First-principles data

r2SCAN meta-GGA gives beta-Sn [I41/amd] a 5s orbital population per Sn atom (occupied states) of 1.5, a tin 5s band centre (filled states only, Fermi level at zero) of -6.93 eV, a 5p orbital population per Sn atom (occupied states) of 2.4 and a tin 5p band centre (filled states only, Fermi level at zero) of -3.13 eV.